First-principles data

We ran r2SCAN on Li2TiGeO5 (P4/nmm) and found that its mean Bader charge (Li) is 0.91 e, its mean Bader charge (Ti) is 2.29 e, its mean Bader charge (Ge) is 2.48 e and its mean Bader charge (O) is -1.32 e. We ran SevenNet-0+D3(BJ) (machine-learned potential) on zircon-type lutetium orthovanadate (I4_1/amd) ((001)-plane biaxial strain: +0.8%) and found that its lowest optical phonon at the zone centre (negative if imaginary) is 88.15 cm⁻¹. When BiYRb2Se4 (P2/m) (temp. 300 K) is calculated with r²SCAN+rVV10, the lattice thermal conductivity (a) is 2.0 W/(m K), the lattice thermal conductivity (b) is 2.4 W/(m K) and the lattice thermal conductivity (c) is 1.5 W/(m K). When InZnSrGe2 (Imm2) is calculated with PET-OMAD-S (machine-learned potential), the volume is 22.5 Å³/atom. We ran HSE06 on Cr3Ge (Pm-3m) and found that its lowest optical phonon at the zone centre (negative if imaginary) is 15.18 cm⁻¹. We ran HSE06 on a neutral Ag vacancy in AgMnBr3 (C2/m) (30-atom cell, from the pure elements) (remark: doubtful: it includes the strain energy of another functional's geometry) and found that its formation energy is 1.35 eV. We ran r2SCAN on Cu2F5 (C2/c) (temp. 300 K) and found that its median free path (heat carriers) is 19 nm, its median speed (heat carriers) is 2.7 km/s and its median lifetime (heat carriers) is 6.3 ps. We ran BEEF-vdW on a neutral O monovacancy (next to 3 In and 1 Zn) in In4ZnMgO8 (R3m) (28-atom host supercell) and found that its calculated gap between filled and empty levels is 0.261 eV. We ran r2SCAN on S on N's site next to interstitial N in wurtzite AlN (P63mc) and found that its metastable transition level above valence band (0/-1) is 4.60 eV. We ran r²SCAN with spin–orbit coupling on scandium sesquisulfide (C2/c) and found that its undoped Seebeck coefficient (best conducting, 900 K) is -272 μV/K, its undoped Seebeck coefficient (second, 600 K) is -519 μV/K, its undoped Seebeck coefficient (second, 900 K) is -470 μV/K and its undoped Seebeck coefficient (third, 900 K) is -237 μV/K. We ran r2SCAN on Cu7Ge3 (C2/m) and found that its reflectance (450 nm) is 61 %, its reflectance (550 nm) is 68 %, its reflectance (633 nm) is 72 % and its reflectance (650 nm) is 73 %. When Pt5Sc4 (P6_3/mcm) is calculated with r2SCAN, the interband ε2 (0.5 eV) is 64, the interband ε2 (0.75 eV) is 52, the interband ε2 (1 eV) is 40, the interband ε2 (1.25 eV) is 37, the interband ε2 (1.5 eV) is 31 and the interband ε2 (2 eV) is 20. We ran r2SCAN on Y2Pd4Ga3 (Cmce) and found that its mean Bader charge (Y) is 1.74 e, its mean Bader charge (Pd) is -0.97 e and its mean Bader charge (Ga) is 0.13 e. We ran r2SCAN on GaZnMg4 (P4/mmm) (remark: doubtful) and found that its density of states within about 0.2 eV of the Fermi level is 0.294 states/eV per atom. We ran r2SCAN on Au2Se4O11 (C2/c) and found that its energy above hull is 0.0 meV/atom, its cohesive energy is 3.41 eV/atom, its density is 5.65 g/cm³ and its formation energy with spin-orbit coupling is -0.584 eV/atom. When LaBiO4 (C2/c) is calculated with Boltzmann equation in r²SCAN, the share of the lattice thermal conductivity that is tunnelling between modes at 300 K by the Boltzmann equation in r2SCAN is 7.00 %, the ratio of the lattice thermal conductivity in r2SCAN at 300 K in the best direction to that in the worst is 1.5, the lattice thermal conductivity in r2SCAN at 300 K in the worst direction is 3.71 W/(m K), the mean width of the phonons, as a share of their frequency, in r2SCAN at 300 K is 2.4 % and the mean lattice thermal conductivity at 300 K by the Boltzmann equation in r2SCAN is 4.36 W/(m K). When ZrTeSe4 (C2/m) is calculated with r²SCAN+D3(BJ), the mean distance from the Zr site to its 6 nearest neighbours is 2.708 Å. We ran r2SCAN on Pd4La8O21 (P6_3cm) and found that its states at the Fermi level is 0.58 per eV per atom. When the (01-1) surface of PdAs2F12 (P-1) (F-terminated, with F and F beneath, from the bulk band edges) is calculated with r²SCAN+rVV10, the surface electron affinity is 7.62 eV. When AgInSe2 (Pna21) is calculated with HSE06 with spin–orbit coupling, the undoped conductivity over relaxation time (a, 600 K) is 0.00023 ×10¹⁸ per Ω m s, the undoped conductivity over relaxation time (a, 900 K) is 0.011 ×10¹⁸ per Ω m s, the undoped conductivity over relaxation time (b, 600 K) is 0.00021 ×10¹⁸ per Ω m s, the undoped conductivity over relaxation time (b, 900 K) is 0.010 ×10¹⁸ per Ω m s, the undoped conductivity over relaxation time (c, 600 K) is 0.00024 ×10¹⁸ per Ω m s and the undoped conductivity over relaxation time (c, 900 K) is 0.011 ×10¹⁸ per Ω m s. When the (001) surface of GaY2Te (Cmcm) (slab thickness = 4.1 Å) is calculated with r2SCAN, the surface energy is 0.99 J/m2. We ran r2SCAN on YBa2O4 (I4/mmm) and found that its states at the Fermi level is 0.56 per eV per atom. We ran r2SCAN on Cu2LaF6 (C2/m) (remark: without LO-TO splitting) and found that its highest zone-center phonon frequency is 446 cm-1. When the (001) surface of AlGaP2 (P2/m) (slab thickness = 19.4 Å) is calculated with HSE06, the surface electron affinity is 3.79 eV.